Calculated properties

At the r2SCAN level, Sr2Ag3Sn (Pmc21) shows a ρ × λ (worst axis) of 38.8 ×10⁻¹⁶ Ω m².
According to r²SCAN+DMFT at 600 K, MoN₉ (I4/m, No. 87) (double counting: following, bands: r2scan, kelvin: 600) has a magnetic-ion share of the DMFT DOS at the gap edge where that share is smaller (0 if gapless or if a wide band sets the gap) of 0.00 %.
At the r2SCAN level, YLuZr₆Cu₄ (I4mm, No. 107) shows a ΔEf of -0.10 eV per atom.
According to r2SCAN, LaPd (Cmcm) has a single-crystal elastic constant C44 of 26.6 GPa, a single-crystal elastic constant C55 of 20.1 GPa and a single-crystal elastic constant C66 of 16.1 GPa.
At the r2SCAN level, Y₂NiAg (Amm2, No. 38) shows an ωp of 3.97 eV, a √⟨v_F²⟩ of 4.86 ×10⁵ m/s, a ρ0 × λ of 15.9 ×10⁻¹⁶ Ω m², a ħω_p,min of 3.15 eV, an ωp,max of 4.54 eV and a product of resistivity and electron mean free path along the most favourable axis of 12.4 ×10⁻¹⁶ Ω m².
At the r²SCAN+rVV10 level, Al₄Ge₃SiSe₄ (Pm, No. 6) (remark: the crystal is unstable) shows a decomposition energy for Se(s) loss of 1.73 eV per Se atom.
At the r2SCAN level, double perovskite Ba₂MgWO₆ (Fm3̄m, No. 225) shows a rigidity modulus of 82 GPa and a Young's modulus of 205 GPa.
At the PBEsol level, CsVN2 (Fd-3m) shows a lowest optical-branch frequency at the BZ center (negative for an imaginary mode) of 80.87 cm-1.
According to r²SCAN+U, h-MnInO₃ (P6₃cm, No. 185) (for T = 600 K) has a single-grain lattice thermal conductivity κl (a axis, 100 nm grain) of 2.3 W/mK, a b-axis lattice thermal conductivity of a single 100 nm grain of 2.3 W/mK and a lattice thermal conductivity along the c axis within a single 100 nm grain of 3.0 W/mK.
At the r²SCAN with HSE06 band edges level, the Sb(Mg) defect in schafarzikite-type MgSb₂O₄ (under the most favorable growth conditions for the defect) shows a formation energy with the Fermi level at midgap of 1.41 eV.
At the vdW-DF2 level, MgAl₂O₄ spinel shows a stiffness matrix element C33 of 251 GPa, a stiffness matrix element C44 of 144 GPa and a stiffness matrix element C66 of 144 GPa. Experiment gives it a C44 of 156.6 GPa (spinel, single crystal, 298 K, natural crystal, adiabatic, before heat treatment, rectangular parallelepiped resonance).
At the r2SCAN level, CaCuAs (P6₃/mmc, No. 194) shows a calcium phonon band centre of 167 cm-1, a copper phonon band centre of 143 cm-1 and an arsenic phonon band centre of 156 cm-1.
At the r2SCAN level, Zr₂CS MAX phase shows an ε2^inter(3 eV) of 8.7 and an ε2^inter(5 eV) of 8.6.
According to r2SCAN, Sc₂IO₆ (P4₂/mnm, No. 136) has a 450 nm reflectance of 22 %, a 550 nm reflectance of 17 %, a 633 nm reflectance of 15 % and a 650 nm reflectance of 14 %.
According to r2SCAN, Zr₃Co₂CuAl₃ (P6̄2m, No. 189) has a PDOS(EF) of zirconium 4d orbitals per eV per atom of Zr of 0.31, a PDOS(EF) of cobalt 3d orbitals per eV per atom of Co of 0.22, a PDOS(EF) of copper 3d orbitals per eV per atom of Cu of 0.042 and a PDOS(EF) of aluminum 3p orbitals per eV per atom of Al of 0.11.
At the r2SCAN level, Tl₂Ba₄O₆(CO₃) (Cm, No. 8) shows a me* of 0.69 m0.